First-principles data

Calculations on barium ruthenium oxide (Ba3Ru2O7) in I4/mmm with r2SCAN yield a lowest plasma frequency of any direction of 0.18 eV, a highest plasma frequency of any direction of 3.34 eV, a plasma frequency along a of 3.34 eV, a plasma frequency along b of 3.34 eV, a plasma frequency along c of 0.18 eV and a root-mean-square Fermi velocity of 5.00 10⁵ m/s.

With r2SCAN, we obtain for hexagonal FeGe in P6/mmm a lowest plasma frequency of any direction of 2.11 eV, a highest plasma frequency of any direction of 3.07 eV, a plasma frequency along a of 3.07 eV, a plasma frequency along b of 3.07 eV, a plasma frequency along c of 2.11 eV and a root-mean-square Fermi velocity of 2.44 10⁵ m/s.

With r2SCAN, we obtain for titanium vanadium carbide (Ti2VC3) in Immm a lowest plasma frequency of any direction of 3.99 eV, a highest plasma frequency of any direction of 4.95 eV, a plasma frequency along a of 4.87 eV, a plasma frequency along b of 3.99 eV, a plasma frequency along c of 4.95 eV and a root-mean-square Fermi velocity of 4.84 10⁵ m/s.